{"formula": "GeAs2Se4 (10-17)", "sg": "R-3m, rhombohedral", "case": "Se termination above GeAs2Se2, from the bulk band edges", "xc": "HSE06 hybrid DFT", "surface electron affinity [eV]": 4.12}
{"formula": "L12 titanium trialuminide", "sg": "Pm-3m, cubic", "case": "Sn(Al) center, 1 in 24", "xc": "r2SCAN+rVV10", "remark": "doubtful: it includes the strain energy of another functional's geometry", "substitution energy E_sub [eV]": 1.15}
{"formula": "SrZn2AsN", "sg": "Cmcm, orthorhombic", "xc": "r2SCAN meta-GGA", "elastic constant C44 [GPa]": 33.7, "elastic constant C55 [GPa]": 47.9, "elastic constant C66 [GPa]": 17.7}
{"formula": "C16H12N8S2", "sg": "P-1, triclinic", "xc": "r2SCAN+rVV10", "formation energy per atom [eV/atom]": 0.10}